Calculated properties

- CoMg2La2 (P4/mmm, no. 123): r2SCAN meta-GGA ΔEf -0.03 eV/atom
- BiZr2As (R-3m, no. 166): SCAN+rVV10 ΔEf -0.87 eV/atom
- GaAlCu2Se4 (I-4, no. 82): DFT (PBEsol) ΔEf -0.53 eV/atom
- AlCs3S3 (P21/c, no. 14): r2SCAN+rVV10 ΔEf -1.52 eV/atom
- ThCr2Si2-type BaPd2As2 (I4/mmm): revPBE ΔEf -0.72 eV/atom
- Ga2GeO5 (Cmcm): r2SCAN meta-GGA ΔEf -1.93 eV/atom
- K2ScNp3O12 (C2/m): r2SCAN+U ΔEf -2.82 eV/atom
- Zn5Au4Ca2 (Fmmm, no. 69): r2SCAN meta-GGA ΔEf -0.49 eV/atom